Task: estimate the r²SCAN+U result for V6O7F5 in P1.
Answer: effective DOS N$_{v}$ (T = 300 K) 1.6e+20 per cm³, ΔE to next VB (same spin) 0.12 eV and ΔE to VB top of opposite spin 2.16 eV

Task: estimate the r²SCAN+U result for CrF$_{6}$LiSr in No. 149.
Answer: effective DOS N$_{v}$ (T = 300 K) 2.2e+21 per cm³, ΔE to next VB (same spin) 0.00 eV and ΔE to VB top of opposite spin 2.38 eV